Q: What does PET-OMAD-S (machine-learned potential) give for AsNbP$_{2}$Ta$_{2}$ in Amm2, no. 38 (remark: without LO-TO splitting)?
A: The highest-frequency Γ mode without LO–TO splitting is 374 cm-1.

Task: estimate the DFT-r2SCAN result for CaYbH2Cl2 in P4mm (remark: without LO-TO splitting).
Answer: highest-frequency Γ mode without LO–TO splitting 1045 cm-1

Q: What does DFT-r2SCAN give for Mo2NiGa in F-43m (remark: without LO-TO splitting)?
A: The highest-frequency Γ mode without LO–TO splitting is 235 cm-1.

Q: What does DFT-PBEsol give for NiCuAl in Cmcm (+1.2% biaxial strain in the (010) plane) (remark: without LO-TO splitting)?
A: The highest-frequency Γ mode without LO–TO splitting is 344 cm-1.

Q: What does BEEF-vdW give for AgCuIn$_{2}$Se$_{2}$Te$_{2}$ in P1, no. 1 (shear strain of +2.25% between the [010] and [100] directions) (remark: without LO-TO splitting)?
A: The highest-frequency Γ mode without LO–TO splitting is 182 cm-1.

Task: estimate the rVV10 result for MoS$_{2}$Se$_{2}$Sn in Pm, no. 6 (remark: without LO-TO splitting).
Answer: highest-frequency Γ mode without LO–TO splitting 359 cm-1

Q: What does r2SCAN+U give for MoO$_{6}$Sc$_{3}$ in R$\bar{3}$, no. 148 (remark: without LO-TO splitting)?
A: The highest-frequency Γ mode without LO–TO splitting is 683 cm-1.

Task: estimate the EAM (force field) result for Ag$_{2}$Au$_{2}$Mg$_{3}$ in R$\bar{3}$m, no. 166 (remark: without LO-TO splitting).
Answer: highest-frequency Γ mode without LO–TO splitting 313 cm-1

Q: What does DFT-r2SCAN give for LaCoSi in I41md (remark: without LO-TO splitting)?
A: The highest-frequency Γ mode without LO–TO splitting is 310 cm-1.

Task: estimate the DFT-r2SCAN result for Mg$_{2}$PbSe$_{4}$Zn in I$\bar{4}$2m, no. 121 (remark: without LO-TO splitting).
Answer: highest-frequency Γ mode without LO–TO splitting 269 cm-1

Q: What does SevenNet-l3i5 (machine-learned potential) give for Ta$_{4}$V$_{3}$ in P6/mmm, no. 191 (remark: without LO-TO splitting)?
A: The highest-frequency Γ mode without LO–TO splitting is 244 cm-1.

Task: estimate the r2SCAN+U result for CrF$_{6}$K$_{3}$ in Fm$\bar{3}$m, no. 225 (remark: has imaginary modes; without LO-TO splitting).
Answer: highest-frequency Γ mode without LO–TO splitting 568 cm-1